Simulation summary

| compound | space group | case | functional | result |
|---|---|---|---|---|
| PdSn4/Ge (001) | - | - | DFT-r2SCAN | interface energy per unit area 0.65 J/m^2 |
| NpMgK2O6 | Fm-3m, No. 225 | - | DFT-r2SCAN | net spin moment 0.10 μB per atom |
| LaInTe2 | Amm2 | - | r2SCAN+rVV10 shifted to the HSE06 gap | computed absorption onset relative to the band gap 0.24 eV; coefficient of direct absorption for 589 nm light 50 per μm; photovoltaic efficiency limit of a 0.5 μm film from direct optical transitions 10.9 % |
| ordered MgTe0.25Se0.5S0.25 | P-4m2, No. 115 | temp. 300 K | r2SCAN+rVV10 | percentage ratio of third-order to harmonic forces under classical thermal sampling 21; Γ_4ph as a percentage of Γ_total for heat-carrying phonons 12; percentage of lattice thermal conductivity from wave-like tunnelling 1 |